Calculated properties

| Formula | Space group | Theory | Result |
|---|---|---|---|
| hexagonal AgAuAl2O4 | P-6m2 | r2SCAN + SOC | r2SCAN Eg w/ SOC 0.64 eV |
| tetragonal BaSrS2 | P4/mmm | r2SCAN+rVV10 | density of states effective mass for electrons 0.80 m₀; conduction band effective density of states Nc at 300 K 1.8e+19 per cm³; CB1–CB2 separation 0.00 eV; mh* 0.84 m₀; density of states effective mass of holes 2.6 m₀; 300 K effective density of valence-band states NV 1e+20 per cm³ |
| tetragonal Ni5AgGa4 | P4/mmm | DFT-r2SCAN | Ni 3d contribution to N(EF) in states per eV per Ni atom 0.55; Ag 4d contribution to N(EF) in states per eV per Ag atom 0.060; Ga 4s contribution to N(EF) in states per eV per Ga atom 0.044; Ga 4p contribution to N(EF) in states per eV per Ga atom 0.25 |
| ScNb2Ru3 | P4/mmm | OFR2 | average volume per atom 15.7 Å^3/atom |